Calculated properties

YCBr [No. 12], two-dimensional crystal, 2-layer slab by PBE+D3(BJ) => cleavage energy 0.25 J m-2
TlCl [No. 194] by DFT-HSE06 => calculated Eg (direct) 2.81 eV; vs lab value: TlCl (Pm-3m): smallest direct gap = 3.42 eV
NaBP2O7 [No. 14] by r2SCAN+rVV10 => crystallographic density Dx 2.63 g/cm³, signed distance to the hull of all other phases (positive above) 29 meV per atom, energy of cohesion 5.59 eV per atom
AuZn [Pm-3m], on the lattice of CuZn by DFT-r2SCAN (remark: without LO-TO splitting) => maximum zone-center phonon frequency (no LO-TO splitting) 244 1/cm
PdMnAs [No. 216] by DFT-PBE => maximum local magnetic moment 3.85 μB, volume magnetization μ0M 0.88 T, absolute value of the spin polarization at EF 54 %, energy of the lowest non-ferromagnetic order relative to the ferromagnetic state 135 meV per magnetic atom
D022 Al3V [No. 139], uniaxial ε_[110] = +4.5%, ε⊥ = 0 by DFT (LDA) => calculated band gap 0.00 eV
Bi2O3 [P-3m1], at 3 GPa by DFT-r2SCAN => calculated band gap 1.46 eV; vs lab value: Bi2O3 (α, monoclinic, P21/c) at ambient pressure: band gap = 2.8 eV
WVN2 [P-6m2] by DFT-PBEsol => ρ0λ averaged over transport directions 8.056 10⁻¹⁶ Ω m², bulk resistivity × MFP, basal plane 8.614 10⁻¹⁶ Ω m², out-of-plane (c-axis) ρλ product 7.133 10⁻¹⁶ Ω m², Poisson's ratio νH in the Hill approximation 0.233, vL (polycrystal) 7.714 km/s, polycrystalline transverse sound velocity 4.549 km/s
CsCuCdSb4 [I-4m2] by r2SCAN+rVV10 => average volume per atom 33.5 Å³ per atom
La2Te [No. 139] by DFT-PBE => magnetic moment 0.00 Bohr magnetons per atom
ZrAg2Cs2Te4 [No. 132] by DFT-HSE06 => calculated Eg (direct) 2.37 eV
SrBrCl [Pnma] by DFT-HSE06 => calculated band gap 5.88 eV